Co1 S1 in P-3m1, Fe-for-Co substitution (Fe_Co), 1 out of 18 by PBEsol+DMFT => largest lasting moment of a d shell in the paramagnet 0.697 μB, largest instantaneous moment of a d shell 1.772 μB
MnFe6Pt in Pmm2, on the lattice of MnFe6Ni by PBEsol+DMFT => largest lasting moment of a d shell in the paramagnet 3.068 μB, largest instantaneous moment of a d shell 3.353 μB